r2SCAN+rVV10 gives PS2ScSe2 in P-1 (at 600 K) a median mean free path of heat carriers of 14 nm, a median phonon group velocity (heat-carrying modes) of 2.0 km/s and a median heat-carrier lifetime of 5.9 ps.

r2SCAN+rVV10 predicts that InTa2Te4 in Imm2 has a closest Ta–Te contact distance of 2.78 Å and a closest In–Te contact distance of 3.28 Å.

r2SCAN predicts that CrFeRuGe in F-43m has a B0 of 210 GPa.

HSE06 predicts that AlMgScY in F-43m (remark: without LO-TO splitting) has a highest phonon wavenumber at q = 0 (without LO–TO splitting) of 260 cm-1.

PBEsol gives Ge2HfMo in R-3m (remark: without LO-TO splitting) a highest phonon wavenumber at q = 0 (without LO–TO splitting) of 258 cm-1.

B3LYP predicts that O8Si3Sn in Pmmm (on the lattice of GeSi3O8) has a theoretical E_gap of 6.72 eV.

r2SCAN gives As3GaLa2Ni4 in P-4m2 a B0 of 123 GPa.

vdW-DF3-opt2 gives AlNbTiW in P4mm a mean atomic volume of 16.3 Å3/atom.

r2SCAN predicts that BaLaZrN3 in P21/m has a phonon cutoff frequency of 684 cm-1, a highest longitudinal-optic mode frequency at the Brillouin zone centre of 658 cm-1, a first moment of the normalized phonon density of states of 261 cm-1, a first-moment Debye temperature of 500 K, a width of the largest phonon bandgap of 0 cm-1 and a ZPE of 48.5 meV atom⁻¹.

r2SCAN gives the (110) face of AlFe2O4 spinel (outermost layer FeO2, subsurface FeAlO2 and, on the other side, outermost layer FeAlO2, subsurface FeO2) an average surface energy of 1.62 J/m2 and an average of the principal surface stresses (mean of both faces, tension positive) of -0.2 N/m.

Experimentally, SiC (phase not stated) has a defect level below the conduction band of 60 meV (for P, donor, hexagonal site). r2SCAN with HSE06 band edges predicts that P on C's site in SiC in P63mc (site 2a at 0 0 0.3) (remark: further charges may be stable) has an E(+/0) - E_VBM of 2.80 eV and an E_CBM - E(+/0) of 0.07 eV.

HSE06 gives Rb2UNpN4 in P2/m a theoretical Eg^dir of 1.23 eV.

r2SCAN gives Ni6Pd7W5 in Pmmm a mean atomic volume of 13.5 Å3/atom.

r2SCAN+rVV10 predicts that Fm-3m Co2MnSi(111) on Fd-3m C(111) has a closest atomic contact across the interface of 1.86 Å.

r2SCANh gives Ta3Nb3As3Sb2P in C2 (-0.75% biaxial strain in the (001) plane) an E_strained − E_unstrained of 2.558 meV atom⁻¹ and an average in-plane stress (tensile positive) of -3.039 GPa.

r2SCAN gives tin-119 Mössbauer spectra of Ca3Sn in P6_3/mmc a δ(Sn) relative to CaSnO3 or SnO2 of 1.73 mm/s, a QS(Sn) of 0.16 mm/s, an EFG tensor eigenvalue Vzz for Sn of -1.92 ×10²¹ V/m² and an asymmetry parameter η of the Sn EFG tensor of 0.00.